Task: estimate the r2SCAN+U+rVV10 result for Cu<sub>5</sub>FeCl<sub>12</sub> in No. 2.
Answer: distance between the nearest copper and chlorine atoms 2.28 Å and distance between the nearest iron and chlorine atoms 2.39 Å

Q: What does r2SCAN meta-GGA give for Na<sub>6</sub>CaCl<sub>8</sub> in No. 225?
A: The distance between the nearest calcium and chlorine atoms is 2.72 Å and the distance between the nearest sodium and chlorine atoms is 2.82 Å.

Q: What does r2SCAN+U+rVV10 give for KTl<sub>3</sub>Mn<sub>2</sub>Cl<sub>9</sub> in No. 164?
A: The distance between the nearest manganese and chlorine atoms is 2.36 Å, the distance between the nearest potassium and chlorine atoms is 3.01 Å and the distance between the nearest thallium and chlorine atoms is 3.28 Å.

Q: What does r2SCAN meta-GGA give for Zr2Mn in C2/m?
A: The minimum Mn–Mn interatomic distance is 2.76 Å and the distance between the nearest zirconium and manganese atoms is 2.83 Å.

Q: What does r2SCAN+rVV10 give for C<sub>13</sub>H<sub>18</sub>BF<sub>4</sub>NO<sub>2</sub> in No. 4?
A: The distance between the nearest hydrogen and nitrogen atoms is 1.02 Å, the distance between the nearest carbon and hydrogen atoms is 1.08 Å, the distance between the nearest carbon and oxygen atoms is 1.21 Å, the distance between the nearest boron and fluorine atoms is 1.38 Å and the minimum C–C interatomic distance is 1.39 Å.

Q: What does r2SCAN meta-GGA give for RaSrMgWO6 in F-43m?
A: The distance between the nearest tungsten and oxygen atoms is 1.93 Å, the distance between the nearest magnesium and oxygen atoms is 2.11 Å, the distance between the nearest radium and oxygen atoms is 2.86 Å and the distance between the nearest strontium and oxygen atoms is 2.86 Å.

Q: What does r2SCAN meta-GGA give for Ba2Pt4ZnGe3 in P-4m2?
A: The distance between the nearest platinum and germanium atoms is 2.57 Å, the distance between the nearest platinum and zinc atoms is 2.59 Å and the distance between the nearest barium and zinc atoms is 3.38 Å.

Task: estimate the r2SCAN meta-GGA result for Ca<sub>3</sub>Rh in No. 176.
Answer: distance between the nearest calcium and rhodium atoms 3.02 Å